- Co<sub>2</sub>O(PO<sub>4</sub>) in I4<sub>1</sub>/amd: r²SCAN unit-cell volume (32 atoms) 343.0 Å³
- K<sub>2</sub>NpZr<sub>2</sub>S<sub>6</sub> in C2/m: r2SCAN+rVV10 unit-cell volume (22 atoms) 563.4 Å³
- Nb<sub>2</sub>RuIr<sub>3</sub> in P2/m: r²SCAN unit-cell volume 90.86 Å³, number of formula units Z 1, volume per atom 15.14 Å³
- Zr<sub>6</sub>ZnSb<sub>2</sub> in P-62m: r²SCAN unit-cell volume (Z = 1) 197.6 Å³, volume per atom 21.95 Å³
- VNi<sub>6</sub>Rh in Amm2: r²SCAN unit-cell volume 179.4 Å³, number of formula units Z 2
- InGaAs2 in Pca21: r2SCAN+rVV10 unit-cell volume 804.2 Å³, number of atoms in the cell 32, volume per atom 25.13 Å³
- Ra2TiTcO6 in Amm2: r2SCAN+U unit-cell volume 545.2 Å³, number of atoms in the cell 40
- Cs<sub>2</sub>Hf<sub>15</sub>Al<sub>3</sub>Bi<sub>6</sub> in P-3m1: r2SCAN+rVV10 unit-cell volume (26 atoms) 670.0 Å³
- W<sub>2</sub>Mo in Cmcm: r²SCAN unit-cell volume (Z = 4) 190.5 Å³, volume per atom 15.88 Å³
- Mg2AsH in P4/mmm: r²SCAN unit-cell volume (4 atoms) 64.40 Å³, volume per atom 16.10 Å³
- LaScCN2O2 in P3m1: HSE06 unit-cell volume (7 atoms) 99.03 Å³
- Ta<sub>3</sub>S<sub>5</sub>Te in Cm: PBE+D3(BJ) unit-cell volume 371.5 Å³, number of formula units Z 2
- La<sub>4</sub>Ag<sub>5</sub>Au in Amm2: GGA-PBEsol unit-cell volume (20 atoms) 497.7 Å³
- MoCrAs2 in Imm2: r²SCAN unit-cell volume 126.6 Å³, number of formula units Z 2, volume per atom 15.83 Å³
- PdIn in Pm-3m: vdW-DF-cx unit-cell volume (Z = 1) 34.42 Å³
- NbRu<sub>2</sub>Al in Fm-3m: LDA unit-cell volume 224.8 Å³, number of atoms in the cell 16, volume per atom 14.05 Å³
- Li2O in Fm-3m: r2SCAN+D3 unit-cell volume (Z = 4) 92.76 Å³, volume per atom 7.730 Å³
- Nb2NiCo3 in P63/mmc: GGA-PBEsol unit-cell volume 147.1 Å³, number of atoms in the cell 12
- Mg<sub>3</sub>ZnO<sub>4</sub> in I4/mmm: r²SCAN unit-cell volume (16 atoms) 149.9 Å³
- KNi<sub>2</sub>Se<sub>2</sub> in I4/mmm: r²SCAN unit-cell volume 199.4 Å³, number of formula units Z 2, volume per atom 19.94 Å³
- PuHI in P4/nmm: r2SCAN+rVV10 unit-cell volume 134.0 Å³, number of atoms in the cell 6
- IrRu in Pmmn: HSE06 unit-cell volume (4 atoms) 54.39 Å³
- CuAu3Ga in P-1: r²SCAN unit-cell volume (10 atoms) 158.8 Å³
- C<sub>7</sub>H<sub>16</sub>ClN<sub>3</sub>SSn in P-1: r2SCAN+rVV10 unit-cell volume (Z = 2) 590.4 Å³
- TiWO<sub>5</sub> in C2: r²SCAN unit-cell volume 314.6 Å³, number of formula units Z 4
- Sr<sub>4</sub>TlSb<sub>3</sub>O in I4/mcm: r2SCAN+rVV10 unit-cell volume (36 atoms) 1101 Å³
- Sr2La2Ag2Se5S in C2/m: r²SCAN unit-cell volume 664.6 Å³, number of atoms in the cell 24
- Mg<sub>2</sub>Ag<sub>6</sub>Ga in P4<sub>2</sub>/mnm: r²SCAN unit-cell volume 309.4 Å³, number of atoms in the cell 18
- inverse spinel MgGa<sub>2</sub>O<sub>4</sub> in Imma: r²SCAN unit-cell volume (Z = 4) 282.6 Å³
- La<sub>3</sub>TiAs<sub>5</sub> in P6<sub>3</sub>/mcm: r²SCAN unit-cell volume (Z = 2) 420.7 Å³
- MgGe(BO<sub>3</sub>)<sub>2</sub> in R-3: r²SCAN unit-cell volume (hexagonal axes, Z = 3) 261.0 Å³, volume per atom 8.700 Å³
- Zr3Pd2Si3 in Cmcm: GGA-PBE unit-cell volume (32 atoms) 545.0 Å³